Computed values

Calculations on RuAsP (#31) with r²SCAN yield a vibrational entropy S$_{vib}$ at T = 50 K of 2.4 J/(mol K), a vibrational entropy S$_{vib}$ at T = 100 K of 14.7 J/(mol K), a vibrational entropy S$_{vib}$ at T = 200 K of 45.0 J/(mol K), a vibrational entropy S$_{vib}$ at T = 298 K of 69.3 J/(mol K), a vibrational entropy S$_{vib}$ at T = 600 K of 117.9 J/(mol K) and a vibrational entropy S$_{vib}$ at T = 1000 K of 155.1 J/(mol K).

Calculations on InGe$_{3}$N$_{5}$ (#6) with PET-MAD, harmonic, on a structure that the potential relaxed and DFT didn't yield an edge ratio ν$_{high}$/ν$_{low}$ of the lowest-lying vibrational band gap predicted by an ML potential (1 for a gapless spectrum) of 1.05, a ZPE (MLIP) of 81.0 meV per atom and a S$_{vib}$ (298 K, MLIP) of 150.3 J/(mol K).